Simulation summary

[PET-MAD-S 1.6 (machine-learned potential)] ringwoodite (Mg₂SiO₄): cell volume V = 523.8 Å³, number of formula units Z = 8
[r2SCAN] L10 FePt: cell volume V (2 atoms) = 27.80 Å³
[mBEEF] MoRh₂Cu (Pmmm): cell volume V = 53.75 Å³, number of atoms in the cell = 4
[MACE-MPA-0 (machine-learned potential)] Hg3SSe2 (P3m1): cell volume V (12 atoms) = 356.6 Å³
[r²SCAN+rVV10] Ge₄SeS₃ (Pm): cell volume V = 185.3 Å³, number of formula units Z = 1
[PBEsol] ScNi₂Ga₂ (I4/mmm): cell volume V = 146.4 Å³, number of formula units Z = 2, volume per atom = 14.64 Å³
[GFN1-xTB (tight binding)] SnSi₃Ge₄ (I2₁2₁2₁): cell volume V = 770.9 Å³, number of formula units Z = 4
[PBEsol] LiZnH₃ (R-3c): cell volume V (hexagonal axes) = 274.7 Å³, number of formula units Z = 6
[r2SCAN] GdNiZn (P-62m): cell volume V = 160.8 Å³, number of atoms in the cell = 9
[PBE] ordered Ba₀.₅Sr₀.₅TiO₃ (P4/mmm): cell volume V (10 atoms) = 126.2 Å³
[PBEsol] HfFe4Zn (F-43m): cell volume V (24 atoms) = 300.4 Å³
[r2SCAN] Ba₂CrNbS₆ (Fm-3m) (remark: not the ground state): cell volume V (40 atoms) = 898.5 Å³, volume per atom = 22.46 Å³